First-principles data

Formula; Symmetry; Theory; Result
In₂AlSb₃; Cm; GGA-PBEsol; "unit cell volume (Z = 2) 305.0 Å³; volume per atom 25.42 Å³"
SrAgAl₃Ga₃; P4mm; rMS-RPBEl; unit cell volume (8 atoms) 165.4 Å³
CdZnSe₂; Pna2₁; r2SCAN meta-GGA; "unit cell volume 410.1 Å³; number of atoms in the cell 16"
BaCeI₂Br₂; C2/c; r²SCAN+U; "unit cell volume 921.6 Å³; number of atoms in the cell 24"
M'-YTaO4; P2/c; MACE-MPA-0+D3(BJ) (machine-learned potential); unit cell volume (Z = 2) 149.3 Å³
OsGe₂; Fm3̄m; GGA-PBE; "unit cell volume 212.9 Å³; number of formula units Z 4"
LaPrSc2Pt4Zn2; C222; PET-OMat-S (machine-learned potential); "unit cell volume 421.0 Å³; number of formula units Z 2"
TaW₃; Cmcm; r²SCAN+SOC; "unit cell volume 261.4 Å³; number of atoms in the cell 16"
TiZr₂NbSi₈; Pmm2; r2SCAN meta-GGA; "unit cell volume 187.4 Å³; number of formula units Z 1"
rutile-type CrO₂; -; GGA-PBEsol; "unit cell volume 55.86 Å³; number of atoms in the cell 6"
Sr₄PbTe₅; I4/mmm; PET-OMat-S (machine-learned potential); "unit cell volume 751.2 Å³; number of atoms in the cell 20; volume per atom 37.56 Å³"
defect chalcopyrite HgGa₂Se₄; I4̄; r²SCAN+D3(BJ); "unit cell volume 359.3 Å³; number of atoms in the cell 14; volume per atom 25.67 Å³"